- MgCdGe2O6 [R3]: PET-OMAD-S (machine-learned potential) conventional cell volume (hexagonal axes, 30 atoms) 316.3 Å³, volume per atom 10.54 Å³
- NbHf₃N₄ [C2/m, #12]: PET-OMat-S (machine-learned potential) unit cell volume (Z = 2) 184.5 Å³
- stishovite (SiO₂) [P4₂/mnm, #136]: MACE-MPA-0 (machine-learned potential) unit-cell volume (Z = 2) 48.73 Å³
- WTa [P4/nmm, #129]: r²SCAN cell volume (4 atoms) 67.59 Å³